According to r2SCAN, Sc4Os7Ge6 in Im-3m has a magnetic moment of 1.19 μB per formula unit.
According to r2SCAN, LiMoF4 in P2/c, monoclinic has a magnetic moment of 0.00 μB per formula unit.
According to r2SCAN, RbPt3B2 in P6/mmm, hexagonal has a magnetic moment of 0.00 μB per formula unit.
At the r2SCANh level, orthorhombic Bi2SiO5 in Cmc21, orthorhombic shows a magnetic moment of 0.00 μB per formula unit.
According to PBE, Lu3Mn6Sb2 in Im-3m, cubic (remark: another spin order may be lower) has a magnetic moment of 17.42 μB per formula unit.
At the r2SCAN level, KLu2Sc3Ir4Au2 in P4/mmm, tetragonal shows a magnetic moment of 0.00 μB per formula unit.
At the r2SCAN level, Sc3IrB7 in Cmcm shows a magnetic moment of 0.00 μB per formula unit.
According to r2SCAN+rVV10, ScAl2AsTe3 in P3m1, trigonal has a magnetic moment of 0.00 μB per formula unit.
At the r2SCAN level, MgNi5B2 in Immm, orthorhombic shows a magnetic moment of 0.00 μB per formula unit.
At the r2SCAN+rVV10 level, AuRuF7 in Pnma, orthorhombic (remark: the magnetic order is undecided) shows a magnetic moment of 2.00 μB per formula unit.
At the PBEsol+SOC level, Fe3PbSb2 in P-6m2, hexagonal (remark: another spin order may be lower) shows a magnetic moment of 7.41 μB per formula unit.
At the HSE06 level, Mo4Rh8Co3Ir in Cm, monoclinic (remark: another spin order may be lower) shows a magnetic moment of 5.75 μB per formula unit.
At the r2SCAN level, Zn5As2S10 in C2 shows a magnetic moment of 0.00 μB per formula unit.
At the r2SCAN level, CsHg2 in Imma, orthorhombic shows a magnetic moment of 0.00 μB per formula unit.
According to r2SCAN+rVV10, Cs3OI in Pm-3m has a magnetic moment of 0.00 μB per formula unit.
According to r2SCAN, BaMg11Ag in C2/m, monoclinic has a magnetic moment of 0.00 μB per formula unit.